With SevenNet-0 (machine-learned potential), we obtain for tetragonal TaRuAl2 intermetallic (#119) a softest optical mode frequency at q = 0 (negative if unstable) of 100.0 1/cm.